Mn7O12 in Im-3, cubic
functional: HSE06
calculated spin-resolved band gap (one channel): 3.78 eV

Sr2FeTcO6 in I4/m
functional: HSE06
calculated spin-resolved band gap (one channel): 2.76 eV

Rb2PbRh3F12 in R-3m, rhombohedral
functional: HSE06
calculated spin-resolved band gap (one channel): 3.55 eV

Tl5V3Cl12 in P-62m, hexagonal
functional: HSE06
calculated spin-resolved band gap (one channel): 3.50 eV